Task: estimate the r2SCAN+rVV10 result for alpha-AgSbS2 (C2/c).
Answer: magnetic moment per formula unit 0.00 μB

Q: What does r2SCAN+rVV10 give for monoclinic CrBr2 (chromous bromide) (C2/m) (remark: not the ground state)?
A: The magnetic moment per formula unit is 4.00 μB.

Q: What does DFT (PBEsol) give for tetragonal Mn5Pd intermetallic (P4/mmm) (remark: doubtful; another spin order may be lower)?
A: The magnetic moment per formula unit is 2.76 μB.

Task: estimate the DFT (r2SCAN) result for orthorhombic Hf2CoGe (hafnium cobalt germanide) (Amm2).
Answer: magnetic moment per formula unit 0.00 μB

Task: estimate the r2SCAN+rVV10 result for Cu5InSe4 (P21).
Answer: magnetic moment per formula unit 0.00 μB

Q: What does r2SCAN+U+rVV10 give for tetragonal MgTi2O4 (magnesium titanium oxide) (I41/a)?
A: The magnetic moment per formula unit is 0.00 μB.

Task: estimate the v2-sregTM result for Sr3Fe2O5 (Immm) (remark: other calculations of this phase find no net moment).
Answer: magnetic moment per formula unit 7.08 μB

Task: estimate the hybrid DFT (HSE06) result for trigonal Ba8Hf3Nb4O24 (barium hafnium niobium oxide) (P-3m1).
Answer: magnetic moment per formula unit 0.00 μB

Q: What does PBE0 give for Na2Ca11Mg21Pt2O36 (Cm)?
A: The magnetic moment per formula unit is 0.00 μB.

Q: What does r2SCAN+rVV10 give for cinnabar (mercury(II) sulfide) (P3121)?
A: The magnetic moment per formula unit is 0.00 μB.

Q: What does r2SCAN+rVV10 give for orthorhombic distrontium germanide (Pnma)?
A: The magnetic moment per formula unit is 0.00 μB.

Q: What does r2SCAN+D4 give for YTeBr (Pmmn)?
A: The magnetic moment per formula unit is 0.00 μB.